Compound; Space group; Functional; εs
Sr2CrSnO6; C2/m; r2SCAN+U and HSE06; 24.9